Computed values

| Crystal | Case | Functional | Remark | Result |
|---|---|---|---|---|
| Sb-doped Er3Si5(11-21)/Si(001) interface (Sb on Si site) | at a coverage of 1.69 × 10¹⁴ atoms cm⁻² | HSE06 | a nearly equal site gives another shift; the reference site may not be converged; a lone dopant may differ; an idealized interface; the same calculation in r2SCAN failed its lab check | E(impurity at interface) − E(impurity in bulk Si) -1.52 eV; dopant energy at the interface relative to that in bulk Er3Si5 -0.44 eV; relative solute energy in bulk Er3Si5 (solute in bulk Si taken as zero) -1.08 eV |
| substitutional Be on the Si site at the GaP/Si(001) interface | at a coverage of 1.69 × 10¹⁴ atoms cm⁻² | HSE06 | - | E(impurity at interface) − E(impurity in bulk Si) -1.20 eV |
| Ge on (001)-oriented Si0.25Ge0.75 with Sb occupying Ge or Si lattice sites at the interface | at a coverage of 1.59 × 10¹⁴ atoms cm⁻² | r2SCAN | the alloy is an ordered stand-in | dopant energy at the interface relative to that in bulk Si0.25Ge0.75 0.01 eV; E(impurity at interface) − E(impurity in bulk Ge) -0.03 eV; partition energy ΔE (in Ge − in Si0.25Ge0.75) 0.05 eV |
| sulfur replacing silicon at the interface between NiSi(001) and Si(001) | at a coverage of 1.12 × 10¹⁴ atoms cm⁻² | r2SCAN | a nearly equal site gives another shift; the contact is strongly strained; the reference site may not be converged; an idealized interface; this method failed its lab check | E(impurity at interface) − E(impurity in bulk Si) -2.12 eV; dopant energy at the interface relative to that in bulk NiSi -1.69 eV; relative solute energy in bulk NiSi (solute in bulk Si taken as zero) -0.43 eV |
| interfacial S impurity on an carbon lattice site, TiC(111) on 4H-SiC(0001) | at a coverage of 0.76 × 10¹⁴ atoms cm⁻² | r2SCAN | an idealized interface; this method failed its lab check on Si and Ge | difference in dopant formation energy, interface minus bulk 4H-SiC -4.65 eV; dopant energy at the interface relative to that in bulk TiC 0.25 eV; ΔΦBn (doped − undoped) 0.00 eV |
| Br in an interfacial interstitial site of the Ge-on-Si0.25Ge0.75(001) heterostructure | at a coverage of 0.79 × 10¹⁴ atoms cm⁻² | r2SCAN | the alloy is an ordered stand-in | dopant energy at the interface relative to that in bulk Si0.25Ge0.75 0.01 eV; E(impurity at interface) − E(impurity in bulk Ge) -0.04 eV |